First-principles data

## KBH4 in R-3m
r²SCAN results
ΔE_hull: 0.0 meV/atom
crystal binding energy relative to isolated atoms: 3.18 eV atom⁻¹
mass per unit volume: 1.25 g/cm^3
measured: KBH4 (cubic, Fm-3m): density = 1178 kg/m³ (298 K)

## La4GeSb2 in I-42d
r2SCAN+rVV10 results
mean atomic volume: 31.4 A^3/atom

## BiSbTe2Se2 in Cm, temperature: 600, bands: hse06, carriers: electrons, doping: 19
perturbation theory (r2SCAN) results
ion-clamped dielectric constant passed to AMSET: 18.0

## Ag2Sn2Te3 in P2_1/c
r2SCAN+rVV10 results
electronic density of states N(EF) with SO coupling: 0.06 per eV per atom

## CuCo2(AsO4)2 in P-1
r2SCAN+U results
compression modulus: 81 GPa

## Ba4PtSeBr2 in P2/m
r2SCAN+rVV10 results
intraband plasma frequency: 1.56 eV
root-mean-square Fermi velocity: 2.94 ×10⁵ m/s
ρ·λ: 63.3 ×10⁻¹⁶ Ω m²
plasma frequency along the direction where it is lowest: 0.69 eV
largest intraband plasma frequency: 2.33 eV
electrical resistivity times electron mean free path (ρ·λ) for transport along the best axis: 30.1 ×10⁻¹⁶ Ω m²

## La2PaPuN6 in P2_1/c
r²SCAN results
conduction-band effective mass: 3.80 mₑ

## LiTlNpBr5 in C2/c
r2SCAN+U results
Li-site Vzz: 0.026 ×10²¹ V/m²
asymmetry parameter η of the Li EFG tensor: 0.40
modulus of the lithium nuclear quadrupole coupling e²Qq/h: 0.025 MHz
position of the highest-frequency peak in the lithium NQR spectrum: 0.013 MHz
Tl-site Vzz: 14.1 ×10²¹ V/m²
asymmetry parameter η of the Tl EFG tensor: 0.25